First-principles data

Ag2Zn2InGaS6 (space group P1) / LDA / unit-cell volume 247.7 Å³ / number of formula units Z 1
AlN (space group P42/mnm) / LDA / unit-cell volume (8 atoms) 85.40 Å³
Zr3SnN2 (space group P63/mmc) / r²SCAN / unit-cell volume (12 atoms) 185.2 Å³ / volume per atom 15.43 Å³
FeSi2 (space group P42/mnm) / optPBE-vdW / unit-cell volume (6 atoms) 90.47 Å³ / volume per atom 15.08 Å³
LiVO3·H2O (space group P21) / r²SCAN / unit-cell volume (Z = 2) 155.5 Å³
BaCaZn2Si2 (space group P-3m1) / r²SCAN / unit-cell volume (6 atoms) 142.5 Å³
CaMgAg6 (space group Pmm2) / r²SCAN / unit-cell volume (8 atoms) 151.3 Å³
NiMn2F6 (space group P-421m) / GGA-PBEsol / unit-cell volume (Z = 4) 438.1 Å³